At the r²SCAN level, SrAgGa6 (P4/mmm) shows a 11 component of the elastic stiffness tensor in Voigt notation of 80.9 GPa, a 12 component of the elastic stiffness tensor in Voigt notation of 50.4 GPa, a 13 component of the elastic stiffness tensor in Voigt notation of 45.5 GPa, a 33 component of the elastic stiffness tensor in Voigt notation of 117 GPa, a 44 component of the elastic stiffness tensor in Voigt notation of 27.3 GPa and a 66 component of the elastic stiffness tensor in Voigt notation of 17.0 GPa.

At the r²SCAN level, BaSrMgS2Br2 (Cmcm) shows a formation energy referenced to the I4/mmm phases of Ba2MgS2Br2 and Sr2MgS2Br2 of 4.138 meV atom⁻¹.

According to r2SCAN+rVV10, alpha-germanium selenide (at 600 K) has a cutoff frequency for 50% of the phonon heat transport of 49 cm^-1 and a cutoff frequency for 90% of the phonon heat transport of 100 cm^-1.

According to r2SCAN+U, LaZnFe2O6 (Pm) has a number of 5d electrons per lanthanum atom in filled states of 1.2, a lanthanum 5d band centre (filled states only, valence band top at zero) of -3.25 eV, a number of 4f electrons per lanthanum atom in filled states of 0.2, a lanthanum 4f band centre (filled states only, valence band top at zero) of -2.22 eV, a number of 3d electrons per zinc atom in filled states of 9.9 and a zinc 3d band centre (filled states only, valence band top at zero) of -5.03 eV.

At the PBEsol level, magnesium hexafluorostannate (MgSnF6) (R-3) (at 10 GPa) shows a volume per atom of 10.9 Å³ per atom.

At the r2SCAN + spin-orbit coupling level, RbKAl2Br8 (R-3) shows a valence-band spin splitting Δv of 0.00 meV, a linear spin-splitting coefficient for holes of 0.00 eV Å, a spin splitting ΔCB of 0.00 meV and a CB spin-splitting coefficient α of 0.00 eV Å.

At the PBEsol level, Sr2Au3Ag4 (Fmmm) shows a lowest q = 0 optical phonon frequency ν_opt (minus sign if imaginary) of 12.53 cm^-1.

According to r²SCAN, Cr2FePt9 (P4/mmm) has a shortest Cr–Pt bond length of 2.73 Å, a shortest Fe–Pt bond length of 2.74 Å and a first-neighbor distance r(Pt–Pt) of 2.74 Å.

At the r²SCAN level, Y2Zn2Ga (C2/m) shows a shortest Zn–Ga bond length of 2.53 Å and a shortest Y–Zn bond length of 3.01 Å.

According to PBEsol, La3B2C2O2 (C2/m) has a volume per atom of 14.4 Å³ per atom.

According to r²SCAN, C22H26O6S (Amm2) has a band gap Eg neglecting spin-orbit coupling (r2SCAN) of 3.14 eV.

At the r²SCAN level, CaTiIr (P4/nmm) shows a total magnetic moment per atom of 0.08 μB per atom.

According to r²SCAN, VMoN2 (P6_3/mmc) has a Vzz(V) of -1.49 ×10²¹ V/m², a V quadrupolar asymmetry parameter ηQ of 0.40, a magnitude of the V quadrupole coupling constant of 1.87 MHz, a highest nuclear quadrupole resonance frequency of vanadium of 0.394 MHz, a Vzz(Mo) of -0.32 ×10²¹ V/m² and a Mo quadrupolar asymmetry parameter ηQ of 0.89.

According to PET-OMat-S (machine-learned potential), La2BiSb (P4/mmm) has a lowest q = 0 optical phonon frequency ν_opt (minus sign if imaginary) of 49.27 cm^-1.

At the r²SCAN level, NdTl3 (Pm-3m) shows an average Bader volume of Nd of 22.3 Å3 and an average Bader volume of Tl of 29.3 Å3.

According to r²SCAN, La3AgIn2 (P4/mmm) has a Re εr at 633 nm wavelength of -5.4 and a dielectric loss factor ε″ at 633 nm wavelength of 22.

At the LDA level, Ga5AlP5As (P3m1) shows a calculated Eg (direct) of 1.010 eV.

At the r2SCAN with HSE06 band edges level, Cd vacancy in Mg2CdS3 (Fdd2) (remark: further charges may be stable) shows a number of unpaired electrons per defect of charge +4 of 0.00, a number of unpaired electrons per defect of charge +3 of 1, a number of unpaired electrons per defect of charge +2 of 0.00, a number of unpaired electrons per defect of charge -1 of 1 and a number of unpaired electrons per defect of charge -2 of 0.00.

At the r²SCAN level, the (102) surface of Mg2CdZnS4 (I-42m) (ending in Mg2CdZnS4 over Mg2CdZnS4) shows a surface energy γ of 0.59 J m⁻².

According to r2SCAN+rVV10, BaPdBiSb (Cmcm) has a shear modulus of 23.3 GPa, a Young's modulus (Y) of 61.8 GPa, a Poisson ratio (ν) of 0.33, a density of 8.17 g/cm³, a bulk modulus (K) of 59.3 GPa and a universal anisotropy factor AU of 0.13.

At the r²SCAN level, Cu3NbTe2S2 (Cmm2) shows an average on-site force constant of Cu of 72 N/m, an average on-site force constant of Nb of 348 N/m, an average on-site force constant of Te of 137 N/m and an average on-site force constant of S of 151 N/m.

According to r2SCAN+rVV10, La3FeBi (Amm2) has a maximum sphere-projected spin moment of 2.14 μB.

According to HSE06, MgCd3Cl8 (R-3m) has a calculated Eg (1L) of 5.58 eV.

According to r²SCAN, Mn2PtAu4 (C2/m) has a shortest Mn–Pt bond length of 2.75 Å, a first-neighbor distance r(Au–Au) of 2.78 Å and a shortest Mn–Au bond length of 2.82 Å.

At the r²SCAN level, Cu3Mg2TaO6 (C2/m) shows a bulk elastic modulus of 135 GPa.

According to HSE06, BaPdAgCd (R3m) has a lowest q = 0 optical phonon frequency ν_opt (minus sign if imaginary) of 52.72 cm^-1.

At the r2SCAN+U level, Co2(TeO3)F2 (Pnma) (at 600 K) shows a phononic part of the thermal conductivity of 2.3 W/(m K), a lattice thermal conductivity κl in the absence of isotopic disorder of 2.3 W/(m K), a lattice contribution to the thermal conductivity with 100 nm grains of 2.0 W/(m K), a lattice thermal diffusivity (D_lat) of 0.74 mm²/s, a volumetric specific heat at constant volume of 3.10 MJ/(m³ K) and a heat-capacity-weighted anharmonic linewidth-to-frequency ratio in percent of 5.2.

According to HSE06, VW6O12 (R-3) has a bandgap calculated with spin–orbit coupling (SOC) of 1.24 eV.

At the r2SCAN+rVV10 level, a Tl(0001) contact to WS2 monolayer shows an energy per unit area to separate the interface into unrelaxed slabs of 0.439 J m⁻², a vertical distance between the monolayer and the surface of 3.16 Å, a contact work function of 3.53 eV and a change in vacuum level upon adsorption of the 2D material of 0.611 eV.

At the r²SCAN level, Zr5Si3Bi (P6_3/mcm) shows a Vzz(Si) of 1.76 ×10²¹ V/m², a Si quadrupolar asymmetry parameter ηQ of 0.04, a Vzz(Bi) of 60.5 ×10²¹ V/m², a Bi quadrupolar asymmetry parameter ηQ of 0.00, a magnitude of the Bi quadrupole coupling constant of 617 MHz and a highest nuclear quadrupole resonance frequency of bismuth of 103 MHz.

According to r²SCAN, BaCrTeO6 (C2) (at 300 K) has a phononic part of the thermal conductivity of 3.4 W/(m K), a lattice thermal conductivity κl in the absence of isotopic disorder of 3.4 W/(m K), a lattice contribution to the thermal conductivity with 100 nm grains of 2.6 W/(m K), a lattice thermal diffusivity (D_lat) of 1.6 mm²/s, a volumetric specific heat at constant volume of 2.09 MJ/(m³ K) and a heat-capacity-weighted anharmonic linewidth-to-frequency ratio in percent of 3.0.

According to r²SCAN, NdNi4Cd (F-43m) has an average Bader volume of Nd of 17.0 Å3, an average Bader volume of Ni of 13.5 Å3 and an average Bader volume of Cd of 17.2 Å3.